Task: estimate the optB88-vdW result for ordered Si0.5Ge0.5 (P6_3/mmc).
Answer: cell volume V (4 atoms) 77.33 Å³ and volume per atom 19.33 Å³

Task: estimate the r2SCAN result for Y2Zn6In intermetallic (P-3m1).
Answer: cell volume V (9 atoms) 167.6 Å³

Q: What does r2SCAN give for IrPtAl4 (C2/m)?
A: The cell volume V is 171.8 Å³, the number of formula units Z is 2 and the volume per atom is 14.32 Å³.

Q: What does r²SCAN+rVV10 give for BaSnV2O8 (barium tin vanadium oxide) (P-3m1)?
A: The cell volume V (12 atoms) is 193.8 Å³.

Q: What does LDA give for La2ScAlO6 (lanthanum scandium aluminum oxide) (R-3)?
A: The cell volume V (hexagonal axes) is 348.5 Å³ and the number of formula units Z is 3.

Q: What does r²SCAN+rVV10 give for Hg2Ge2P3As (C2)?
A: The cell volume V (16 atoms) is 364.8 Å³ and the volume per atom is 22.80 Å³.

Q: What does r2SCAN give for Th2RhAu intermetallic (Amm2)?
A: The cell volume V (8 atoms) is 199.8 Å³.

Task: estimate the PET-MAD-S 1.6 (machine-learned potential) result for TaNb2W4Al intermetallic (P4/mmm).
Answer: cell volume V (Z = 1) 132.3 Å³ and volume per atom 16.54 Å³